First-principles data

With DFT-r2SCAN, we obtain for CaMg14Zr [No. 187] a D(E_F) of 0.53 per eV per atom.

Calculations on Sc2VPd9 [No. 123] with DFT-r2SCAN yield a D(E_F) of 0.43 per eV per atom.